BeNi₂Co₃Ge₃ (P3m1) by r2SCAN → conventional cell volume 102.8 Å³, number of formula units Z 1, volume per atom 11.42 Å³
GeBiSbTe₄ (I4̄m2) by PET-MAD-S 1.6 (machine-learned potential) → conventional cell volume (Z = 2) 460.8 Å³